DFT results

Within HSE06 hybrid DFT, the Al_Hf defect in CeHf3O8 (No. 2) (on the 2i (0.23, 0.71, 0.99) site) is found to have a (+1/-1) defect level above the top of the valence band of 1.17 eV and a (+1/-1) defect level below the bottom of the conduction band of 2.75 eV.